First-principles data

Within r2SCAN+rVV10, CoTi4Te4 in Ibam is found to have an energy above the convex hull of 54 meV/atom, an E_coh of 4.57 eV/atom, a density of states at the Fermi level of 0.45 per eV per atom, a Sommerfeld parameter γ from the bare DOS at EF of 9.54 mJ/(mol K²), a D_calc of 5.56 g/cm3 and a formation enthalpy with spin-orbit coupling of -0.713 eV/atom.
Within r2SCAN+rVV10, amorphous As32Ge10S58 (remark: a learned potential made the glass) is found to have a vibrational entropy at 300 K of 3.99 k_B per atom and a zero-point vibrational energy (ZPVE) of 38.6 meV/atom.
DyCu4Al8 in I4/mmm was studied in r²SCAN, where its vibrational entropy S_vib at T = 50 K equals 21 J/(mol K), its vibrational entropy S_vib at T = 100 K equals 94 J/(mol K), its vibrational entropy S_vib at T = 200 K equals 243 J/(mol K), its vibrational entropy S_vib at T = 298 K equals 355 J/(mol K), its vibrational entropy S_vib at T = 600 K equals 569 J/(mol K) and its vibrational entropy S_vib at T = 1000 K equals 732 J/(mol K).
Cs2NaYSb2 in Ibam was studied in r2SCAN+rVV10, where its CV at 50 K equals 88.8 J/(mol K), its CV at 100 K equals 126.0 J/(mol K), its CV at 200 K equals 142.8 J/(mol K), its CV at 298 K equals 146.4 J/(mol K), its CV at 600 K equals 148.8 J/(mol K) and its CV at 1000 K equals 149.4 J/(mol K).